the V₂Te₂O₉ (110) surface (Fdd2) (terminated by O over O, O, Te, VO, TeO, VO₃ and 2 O, from the bulk band edges) was studied in r2SCAN, where its CBM depth below vacuum equals 5.86 eV.
Sn₃S₄ (R-3m) was studied in HSE06 + SOC, where its ni at 300 K equals 8.3e+20 cm^-3, its ni at 600 K equals 9.3e+20 cm^-3 and its ni at 900 K equals 1.1e+21 cm^-3.
BaCa₂Bi₂ (P-3m1) was studied in r2SCAN (remark: doubtful: the cell and its end members may not have kept one structure), where its mixing enthalpy with respect to P-3m1 Ba₃Bi₂ and P-3m1 Ca₃Bi₂ equals -68.34 meV per atom.
TaNi₂Cu (I-4m2) (on the lattice of ZrNi2Cu) was studied in HSE06, where its theoretical E_gap equals 0.00 eV.
Cs₃U₃NpS₈ (R-3m) was studied in r²SCAN+rVV10, where its uranium site moment equals 2.37 μ_B and its neptunium site moment equals 3.59 μ_B.
Within r²SCAN+rVV10, NbWSe₅ (P2₁/m) is found to have a DOS at EF with SOC of 0.17 per eV per atom.
Within HSE06, ordered PdSe₀.₅S₁.₅ (P2₁) (remark: doubtful: it relaxed to a cell whose proportions differ from the given one's by over 8%) is found to have a theoretical direct band gap of 2.274 eV.
the Zr₂Pd/c-BN(001) interface was studied in r²SCAN with HSE06 band edges (remark: this method failed its lab check), where its n-type SBH equals 2.91 eV and its p-type SBH equals 2.87 eV.
ordered Ba₀.₅Sr₀.₅FBr (P4mm) was studied in HSE06, where its theoretical E_gap equals 6.13 eV.
Within r²SCAN+rVV10, Pd(111) on TiN(110) (rock salt structure) is found to have an interfacial cleavage energy of 3.69 J m⁻², a min(W_sep, 2γ_metal) of 3.69 J m⁻², a contact angle of 17 degrees and an interlayer distance at the interface of 2.06 angstrom.
Electrons in Pd3Bi2Se2 (C2/m) was studied in r²SCAN + SOC (remark: The undoped crystal's own electrons and holes change the coefficient by 10 μV/K or more up to 10²¹ per cm³ at 300 K, up to 10²¹ at 600 K and up to 10²¹ at 900 K, and the second set's often at heavier doping and lower temperature too. Those values hang on the overlap, and on giving electrons and holes the same relaxation time. r2SCAN can close a real gap. HSE06 gives these bands no gap), where its Seebeck coefficient S at T = 600 K and doping concentration 1e+18 cm⁻³ equals -11 uV/K, its Seebeck coefficient S at T = 600 K and doping concentration 1e+19 cm⁻³ equals -11 uV/K, its Seebeck coefficient S at T = 600 K and doping concentration 1e+20 cm⁻³ equals -10 uV/K and its Seebeck coefficient S at T = 600 K and doping concentration 1e+21 cm⁻³ equals -3 uV/K.
The point defect V_In in MgZrIrIn (F-43m) was studied in r²SCAN with HSE06 band edges, where its charge-state transition level (0/−) referenced to the VBM equals 0.01 eV, its charge-state transition level (0/−) under the CBM equals 1.10 eV, its charge-state transition level (−/2−) referenced to the VBM equals 0.03 eV, its charge-state transition level (−/2−) under the CBM equals 1.07 eV, its charge-state transition level (2−/3−) referenced to the VBM equals 0.07 eV and its charge-state transition level (2−/3−) under the CBM equals 1.04 eV.